DFT results

r2SCAN+U run on Mg15Ni16PdO32 [I4/mmm, No. 139] finished: volume = 9 Å3/atom
DFT-r2SCAN run on RhPdGa2 [C2/m, No. 12] finished: PDOS(EF) of rhodium 4d orbitals per eV per atom of Rh = 0.49, PDOS(EF) of palladium 4d orbitals per eV per atom of Pd = 0.23, PDOS(EF) of gallium 4s orbitals per eV per atom of Ga = 0.058, PDOS(EF) of gallium 4p orbitals per eV per atom of Ga = 0.21
DD-RSH-CAM run on Si2ON2 [Cmc21], interstitial Ti finished: ε(+3/+2) − Ev = 1.30 eV, Ec − ε(+3/+2) = 6.83 eV, ε(+2/+1) − Ev = 4.99 eV, Ec − ε(+2/+1) = 3.15 eV, ε(+1/0) − Ev = 6.23 eV, Ec − ε(+1/0) = 1.90 eV
r2SCAN+U run on Sr4CrTa3O12 [Im-3m, No. 229] finished: magnitude of the spin contribution to the chromium magnetic moment in the presence of SOC = 2.27 μ_B, magnitude of the spin contribution to the tantalum magnetic moment in the presence of SOC = 0.21 μ_B, total ms (with SOC) = 1.11 μB per formula unit
DFT-r2SCAN run on NiRh8 [I4/mmm, No. 139] finished: density of states at the Fermi energy = 1.36 per eV per atom
r2SCAN+rVV10 run on C18H12ClCu2N4O2 [Ama2] finished: site-projected magnetic moment of O = 0.05 μ_B
DFT-r2SCAN run on Y2Pt4CuAl3 [P-4m2, No. 115] finished: volume = 18 Å3/atom
r2SCAN+rVV10 shifted to the HSE06 gap run on Zn3(PO4)2·8H2O [C2/m, No. 12] finished: index of refraction at 589 nm along a principal axis tilted 17° from a = 1.60, RI at 589 nm (along b) = 1.61, n (λ = 589 nm, E at 32° to c) = 1.63
r2SCAN+rVV10 run on Ti6InSn [Pm-3, No. 200] finished: volume = 18 Å3/atom
DFT-r2SCAN run on Na2Mg2P3O9N [P2_13, No. 198], at 300 K finished: lattice thermal conductivity = 2.2 W/mK, lattice contribution to thermal conductivity in the isotopically pure limit = 2.2 W/mK, lattice thermal conductivity at a crystallite size of 100 nm = 1.7 W/mK, thermal diffusivity of the lattice = 0.95 mm²/s, isochoric heat capacity Cv = 2.36 MJ/(m³ K), heat-capacity-weighted relative anharmonic linewidth (% of phonon frequency) = 2.7
DFT-PBEsol run on Fe3Pt2Pd3 [P-4m2, No. 115] finished: mean density of states in a window of roughly ±0.2 eV centred on EF = 0.923 states/eV per atom, electron spin polarization in an energy window around EF = -48.17 %, largest on-site spin moment = 3.013 μ_B
DFT-PBEsol run on La3NiAl3Ge2 [P-62m, No. 189] finished: ρ = 6.024 g/cm3, mean nearest-neighbour (NN) spacing = 2.796 Å, a-axis lattice constant = 7.179 Å, lattice parameter c = 4.333 Å, average distance from the La site to its 11 nearest neighbors = 3.216 Å
DFT-r2SCAN run on (100)-oriented Sr2P4O12·6H2O surface [P-1, No. 2], top layer OH2 (out of PO3H2), then Sr, O, 2 O, PO2 (out of PO3H2) and H, from the bulk band edges finished: surface ionization potential = 7.2 eV
r2SCAN+U run on Ti2Sn(PO4)3 [R-3c, No. 167] finished: phosphorus 3p occupation number per atom = 1.0, occupied P 3p band center relative to the valence band maximum = -7.89 eV, oxygen 2p occupation number per atom = 5.0, occupied O 2p band center relative to the valence band maximum = -5.65 eV
DFT-HSE06 run on SrMg5Sb4 [P-3m1] finished: ion-clamped dielectric constant = 9.89, index of refraction (n) = 3.15, birefringence = 0.065, below-gap reflectance = 0.268, electronic polarizability = 49.9 Å³ per formula unit
DFT-r2SCAN run on LaCuSe2 [P2_1/c, No. 14], at 300 K finished: third- to second-order force ratio F3/F2 in percent at classical thermal displacements = 21, percentage share of four-phonon interactions in the scattering of heat-conducting phonons = 17, tunnelling contribution as a percentage of thermal conductivity = 17
DFT-r2SCAN run on Mg3La2Zn3 [R3m], neutral La-on-Mg antisite (next to 4 La, 4 Mg and 6 Zn), 32-atom cell, from the pure elements finished: formation energy = 1.1 eV
HSE06+SOC run on ordered Mg0.75Zn0.25O [Pm-3m, No. 221], n-type conduction finished: (S²σ/τ)_max at T = 300 K = 2.3 ×10¹⁰ W/(m K² s), (S²σ/τ)_max at T = 600 K = 6.4 ×10¹⁰ W/(m K² s), (S²σ/τ)_max at T = 900 K = 12 ×10¹⁰ W/(m K² s)
DFT-HSE06 run on Ge [P42/mnm] finished: calculated VBM–CBM gap = 1.6 eV
r2SCAN+rVV10 run on orthorhombic La2TiO5(001)/cubic Cu3TaS4(110) interface finished: work of separation W_sep = 1.12 J/m^2, closest atomic contact across the interface = 1.87 Å
DFT-HSE06 run on (100)-oriented YZn2Ga2 surface [I4/mmm, No. 139], 12.1 Å film finished: mean density of states in a window of roughly ±0.2 eV centred on EF = 0.296 states/eV per atom
r2SCAN+rVV10 run on C10H10Cu2O12 [P2_1/c, No. 14] finished: magnetic moment per atom = 0.0 μ_B/atom
G₀W₀@r2SCAN run on MgAlB4 [P6/mmm, No. 191] finished: G0W0 electron lifetime at 2 eV = 13.8 fs, mean free path for inelastic scattering of 2 eV electrons at the G0W0 level = 16.3 nm, mean free path for inelastic scattering of 5 eV electrons at the G0W0 level = 3.8 nm, hot-hole lifetime at 2 eV (G0W0) = 9.4 fs, inelastic mean free path (IMFP) of 2 eV holes from G₀W₀ = 9.5 nm
r2SCAN with HSE06 band edges run on MoN2 [P63/mmc], O on N's site finished: zero-phonon line for hole capture in charge state 0 = 0.79 eV, Franck-Condon shift dFC for capture of a hole by a center of charge 0 = 0.49 eV, mean energy of the phonons coupled to hole capture by a centre of charge 0 = 39 meV, lower limit of the Huang-Rhys parameter for hole capture at q = 0 = 12.4, classical hole capture barrier (q = 0) = 0.05 eV